Calculated properties

| compound | space group | case | method | magnetization M [μB/atom] |
|---|---|---|---|---|
| CdBe5Se6 | Cm | - | HSE06 | 0.00 |
| Mn4FePtNi4 | P4mm | (001) biaxial strain, ε = +0.8% | AM05 | 1.95 |
| K2ReF7 | C2/c | - | r2SCAN | 0.00 |
| EuIrPb | P4/nmm | pressure: 4 GPa | PBEsol | 2.28 |
| Ba2MoO4 | I4/mmm | - | r2SCAN | 0.00 |
| CrPt8Cu2 | C2/m | - | r2SCAN | 0.00 |
| Tl3MnCl6 | P-1 | - | r²SCAN+U+rVV10 | 0.00 |
| Ba2O(SO4) | I4/mcm | - | r2SCAN | 0.00 |